With r²SCAN, we obtain for La hopping between interstitial positions in monoclinic ZrO<sub>2</sub> [P2<sub>1</sub>/c] (charge state +3) an upper limit on E<sub>mig</sub> for 3D diffusion of 2.45 eV.